First-principles data

ThGeO4 (space group I41/amd) / HSE06 / maximum phonon frequency ω_max at Γ (HSE06, no NAC) 838 cm⁻¹ / HSE06 differential Raman cross section per unit volume of the most intense peak above 50 cm⁻¹ 98.4 10⁻⁹ per cm and steradian / sum of HSE06 scattering efficiencies of all Raman peaks above 50 cm⁻¹ excluding longitudinal optical phonons 362.7 10⁻⁹ per cm and steradian / HSE06 area fraction of the strongest peak in the Raman spectrum 27 %
Sr3Ni2O5 (space group Immm) / HSE06 / maximum phonon frequency ω_max at Γ (HSE06, no NAC) 634 cm⁻¹ / IR intensity of the strongest mode (HSE06) 1658 km/mol per formula unit / volume-normalised total infrared band strength at the HSE06 level 47.42 km/mol per Å³ / HSE06-calculated ratio of the strongest infrared line's strength to the summed strength of all lines 26 %
orthorhombic perovskite ScVO3 / HSE06 / maximum phonon frequency ω_max at Γ (HSE06, no NAC) 724 cm⁻¹ / IR intensity of the strongest mode (HSE06) 863 km/mol per formula unit / volume-normalised total infrared band strength at the HSE06 level 103.41 km/mol per Å³ / HSE06-calculated ratio of the strongest infrared line's strength to the summed strength of all lines 16 %